compound, space group, theory, remark, result
Ag2SrSnSe4, I-42m, DFT-HSE06, -, net magnetic moment 0.00 μB per formula unit
CaLa2NiPt8, R-3m, DFT-r2SCAN, -, net moment 1.0 μB per formula unit
NaLiIrF6, P-31c, DFT-r2SCAN, -, total spin moment 1.00 μB per formula unit
stannite copper cadmium germanium selenide, I-42m, DFT-r2SCAN, -, magnetic moment 0.00 μB/formula unit
Tb2Hf2O7, Fd-3m, DFT-r2SCAN, 4f moments left out, total spin moment per formula unit 0.00 μB
Sc2Te2S, Fdd2, r²SCAN+rVV10, -, net magnetic moment 0.00 μB/formula unit
SrV2O4Se2, P1, r²SCAN+U, -, total magnetic moment 0.00 μB per formula unit
USbTe, I4/mmm, LDA (VWN), another spin order may be lower, total spin moment per formula unit 2.38 μB
cubic sodium niobate, -, DFT-r2SCAN, -, net moment 0.00 μB per formula unit
YMnFeSi2, F222, SOGGA, another spin order may be lower, total spin moment 2.56 μB/formula unit
Fe2GaAsO6, R3, DFT-r2SCAN, -, total spin moment per formula unit 0.00 μB
Li2VTe2, P-4m2, DFT-r2SCAN, another spin order may be lower, net magnetic moment 3.0 μB/formula unit
MgZr2Zn, P4mm, DFT-r2SCAN, -, magnetic moment 0.2 μB/formula unit
Ta2ZnC, P6_3/mmc, DFT-PBEsol, -, net magnetic moment 0.00 μB per formula unit
Rb2PaUTe4, P2/m, r²SCAN+rVV10, -, net moment 0.00 μB per formula unit
LaMg10Ag2, Fmmm, DFT-r2SCAN, -, magnetic moment 0.00 μB per formula unit
ZrTi2Ga4, I4/mmm, DFT-r2SCAN, -, net magnetic moment 0.00 μB per formula unit
HfTiV2Pd12, I4/mmm, DFT-PBEsol, another spin order may be lower, magnetic moment 2.64 μB/formula unit
Fe4GeBAs, P4/mbm, DFT-r2SCAN, -, net moment per formula unit 9.42 μB
tetrairon nitride, Pm-3m, LDA (VWN), -, net moment 7.22 μB per formula unit
Mn2RuGaN, P4/mmm, r²SCAN-L, another spin order may be lower, magnetic moment per formula unit 2.87 μB
HfTa3Ir4Sn4, P-43m, DFT-r2SCAN, -, total magnetic moment 0.00 μB/formula unit
elpasolite Cs2KGaF6, -, DFT-r2SCAN, -, magnetic moment 0.00 μB/formula unit
Sc6B8NCl, R3m, DFT-r2SCAN, -, magnetic moment per formula unit 0.00 μB
K2SrPuF8, I-4m2, DFT-r2SCAN, -, total magnetic moment per formula unit 4.00 μB
Na3ScIr2O9, C2/c, DFT-r2SCAN, -, net moment 0.00 μB per formula unit
YbNi2F8, C2, r²SCAN+U, -, net moment 0.00 μB per formula unit
FeCu4Se4, I-42m, DFT-PBEsol, -, magnetic moment per formula unit 4.00 μB
Sr8RuIrO12, R-3, DFT-PBEsol, another spin order may be lower, total magnetic moment 2.98 μB/formula unit
NiCo2Pd, P4mm, DFT-PBEsol, another spin order may be lower, magnetic moment per formula unit 4.37 μB
Li2VMo3N6, P6_322, DFT-r2SCAN, -, total spin moment 1.04 μB/formula unit
Fe2RuPd2Ni3, Pmm2, PW91, another spin order may be lower, magnetic moment 9.73 μB per formula unit